Ca2(Se2O5)(SeO3) in P-1; r2SCAN; m* of holes at 28° from the c-axis 4.1 m_0; effective hole mass at 24 degrees from the direction perpendicular to the a–c plane 6.7 m_0; hole mass 18° off the bc-plane normal 32 m_0
Tl2AgInF6 in Fm-3m; r2SCAN; density-of-states mass of conduction electrons 1.4 m_0; effective density of states in the conduction band at 300 K 4.2e+19 cm⁻³; energy offset of the second conduction band from the first 1.01 eV; mh* 2.6 m_0; hole density-of-states effective mass 12 m_0; effective density of states for holes at T = 300 K 1e+21 cm⁻³
La4AgGa2 in R-3m; r2SCAN; unscreened Drude ħω_p 2.35 eV; minimum unscreened plasma energy over polarizations 2.22 eV; lowest volume plasmon energy Ep 11.22 eV; LSPR quality factor −ε′/ε″ (λ = 633 nm) 0.01; solar absorptance of an opaque sample 43 %; luminous transmittance of a 10 nm thick film 25 %
TiNiAl4 in F222; MACE-MPA-0 (machine-learned potential); mean atomic volume 15 A^3/atom
Au3PSe4 in Pmn21; evGW0@r2SCAN; theoretical minimum direct energy gap 1.131 eV
ordered Mg0.5Hg0.5Se0.5S0.5 in R3m; HSE06 with spin-orbit coupling; theoretical E_gap 1.1 eV
SnTe2 in P21/m; r2SCAN+rVV10; D(EF) with spin-orbit interaction 0.19 per eV per atom
Fm-3m Ag(111) on I41/amd YPO4(110); r2SCAN+rVV10 (remark: this method failed a lab check: work of separation); work of separation 0.584 J m-2
Zr2CuAuGa2 in P3m1; r2SCAN; formation energy from the elements -0.6 eV/atom
melilite-type Na2ZnV2O7, p-type carriers; r2SCAN with spin–orbit coupling; Seebeck coefficient S at T = 600 K and doping concentration 1e+18 cm⁻³ 768 uV/K; Seebeck coefficient S at T = 600 K and doping concentration 1e+19 cm⁻³ 569 uV/K; Seebeck coefficient S at T = 600 K and doping concentration 1e+20 cm⁻³ 372 uV/K; Seebeck coefficient S at T = 600 K and doping concentration 1e+21 cm⁻³ 177 uV/K
V4InZnC2 in P-6m2; PBEsol; formation energy from the elements -0.4 eV/atom
wurtzite-stannite Cu2HgGeS4 in Pmn21; CAM-B3LYP; theoretical minimum direct energy gap 4.031 eV; vs experiment: band gap 1.6 eV (high-temperature orthorhombic)
InSbO3 in R3m; TASK; theoretical minimum direct energy gap 5.067 eV
β-B2O3; G0W0@r2SCAN, before the exciton; theoretical QP gap Eg (G₀W₀, no e–h interaction) 12.26 eV
ordered Sc0.25In0.25Al0.5N in R3m; PBEsol; harmonic average of the effective mass of holes over crystal directions 0.698 m_0; G_VRH 139.5 GPa; Hill Young's modulus EH 346.3 GPa; C11 432.0 GPa; C12 137.8 GPa
Rb3NaNp2Se6 in C2/m; r2SCAN+rVV10; energy offset ΔE to the next same-spin valence band 0.01 eV
TaB2 in P63/mmc; rSCAN (remark: doubtful: it includes the strain energy of another functional's geometry); formation energy from the elements -0.7 eV/atom; vs experiment: TaB2 (AlB2 type, P6/mmm): formation enthalpy -52 kcal/mol (298 K)
4H-ZnS, P_S defect, site 2a at 0 0 0.19; HSE06; charge-state transition level (+/0) referenced to the VBM 0.55 eV; charge-state transition level (+/0) under the CBM 2.85 eV; charge-state transition level (0/−) referenced to the VBM 0.83 eV; charge-state transition level (0/−) under the CBM 2.57 eV; vs experiment: ZnS (phase not stated): defect level above the valence band 550 meV (for P, acceptor)
Cr2MnRu in P4mm; r2SCAN; mean Cr Bader volume 12.2 Å³; mean Mn Bader volume 11.8 Å³; mean Ru Bader volume 17.6 Å³
Mg2GeO4 in Fd-3m; r2SCAN; a-axis lattice thermal conductivity at 300 K (r2SCAN, phonon BTE) 34.27 W/(m·K); b-axis lattice thermal conductivity at 300 K from the Boltzmann transport equation with r2SCAN 34.27 W/(m·K); κph ∥ c (300 K, BTE, r2SCAN) 34.27 W/(m·K); κ-weighted median phonon MFP (r2SCAN, BTE, 300 K) 116.5 nm; average lattice thermal conductivity κL at 300 K without isotope scattering (Boltzmann transport equation, r2SCAN) 35.79 W/(m·K); fractional four-phonon contribution to the inverse lifetime of heat-carrying phonons at 300 K from Boltzmann transport theory at the r2SCAN level 2.4 %
RhPd2Pt6 in C2/m; r2SCAN; mean atomic volume 15 A^3/atom
wurtzite AlN in P63mc, B on Al's site next to a vacancy of N; HSE06 (remark: B_Al–v_N(-3) can rearrange into a lower defect; B_Al–v_N can rearrange into a lower defect; shallow levels aren't counted); lowest charge at which the defect is stable -3 e
NaLa(SeO4)2 in P-1; r2SCAN; electron mass 20° off the [110] direction 0.59 m_0; me* (3° from [001]) 0.68 m_0; electron mass 12° off the [1−10] direction 0.69 m_0
Bi12RuO20 in I23; r2SCAN, without spin-orbit coupling, over all directions; electron band mass 1.01 m_0